[r²SCAN+DMFT at 600 K with a fixed double counting, paramagnetic] tetragonal CoB [I4_1/amd], double counting: fixed, bands: r2scan, kelvin: 600: paramagnet's gap by DMFT = 0.0 eV, mass enhancement by DMFT = 1.32, electronic heat capacity coefficient γ by DMFT, per formula unit = 3.5 mJ/(mol K²), paramagnet's largest lasting local moment along one axis by DMFT = 0.12 μB, largest instantaneous local moment along one axis by DMFT = 1.39 μB; vs experimental value: CoB (Pnma): band gap 0 eV (a metal, no gap), Sommerfeld coefficient 0.66 mJ/(mol K²)
[r2SCAN] orthorhombic Sc4Mg2Zr [Cmmm]: energy above hull = 103 meV/atom, cohesive energy = 3.53 eV/atom, states at Fermi level = 0.94 per eV per atom, unenhanced Sommerfeld coefficient = 15.54 mJ/(mol K²), density = 3.09 g/cm³
[r2SCAN] BaCaGa2 [Pnma]: energy above hull = 29 meV/atom, cohesive energy = 2.93 eV/atom, states at Fermi level = 0.37 per eV per atom, unenhanced Sommerfeld coefficient = 3.44 mJ/(mol K²), density = 4.10 g/cm³
[r2SCAN] Zr3Pt4Si4 [Immm]: energy above hull = 40 meV/atom, cohesive energy = 6.41 eV/atom, states at Fermi level = 0.19 per eV per atom, unenhanced Sommerfeld coefficient = 4.8 mJ/(mol K²), density = 10.84 g/cm³, formation energy with spin-orbit coupling = -1.084 eV/atom
[r²SCAN, quasi-harmonic to first order, at constant pressure, with the electrons' part, if any] tetragonal CaMgSi [P4/nmm]: heat capacity at constant pressure at 300 K by r2SCAN = 70.2 J/(mol K)
[r2SCAN] tetragonal La2AgSn8 [P4/mmm]: energy above hull = 98 meV/atom, cohesive energy = 3.67 eV/atom, states at Fermi level = 0.48 per eV per atom, unenhanced Sommerfeld coefficient = 12.5 mJ/(mol K²), density = 7.35 g/cm³, formation energy with spin-orbit coupling = -0.317 eV/atom
[r2SCAN] tetragonal La2Ag5Al3 [P-4m2]: energy above hull = 72 meV/atom, cohesive energy = 3.59 eV/atom, states at Fermi level = 0.61 per eV per atom, unenhanced Sommerfeld coefficient = 14.5 mJ/(mol K²), density = 6.83 g/cm³
[r2SCAN] orthorhombic CaScGe2 [Amm2]: energy above hull = 104 meV/atom, cohesive energy = 4.19 eV/atom, states at Fermi level = 0.57 per eV per atom, unenhanced Sommerfeld coefficient = 5.36 mJ/(mol K²), density = 4.43 g/cm³
[PBEsol, harmonic] monoclinic Ac3Zn2Si4 [C2/m], element: Zn: ratio of the lowest phonon gap's upper edge to its lower (1 if there is no gap) by PBEsol = 1.1, zero-point energy by PBEsol = 32.7 meV per atom, vibrational entropy at 298 K by PBEsol = 306.9 J/(mol K), mean frequency of Zn's vibrations by PBEsol = 149 cm⁻¹, mean force constant of Zn by PBEsol = 104 N/m, root-mean-square displacement of Zn along one axis at 0 K by PBEsol = 0.0451 Å
[r2SCAN] hexagonal NbSn2 [P6_222]: energy above hull = 34 meV/atom, cohesive energy = 4.40 eV/atom, states at Fermi level = 0.68 per eV per atom, unenhanced Sommerfeld coefficient = 4.80 mJ/(mol K²), density = 8.83 g/cm³, formation energy with spin-orbit coupling = -0.078 eV/atom; vs experimental value: NbSn2 (Fddd): density 8.08 g/cm³
[r²SCAN+rVV10] PaH2Cl2 [R-3m]: energy above hull = 0.0 meV/atom, cohesive energy = 4.20 eV/atom, states at Fermi level = 0.10 per eV per atom, unenhanced Sommerfeld coefficient = 1.15 mJ/(mol K²), density = 6.13 g/cm³, formation energy with spin-orbit coupling = -1.368 eV/atom
[r2SCAN] HfPdAgIn [F-43m]: energy above hull = 49 meV/atom, cohesive energy = 4.34 eV/atom, states at Fermi level = 0.36 per eV per atom, unenhanced Sommerfeld coefficient = 3.40 mJ/(mol K²), density = 11.59 g/cm³, formation energy with spin-orbit coupling = -0.407 eV/atom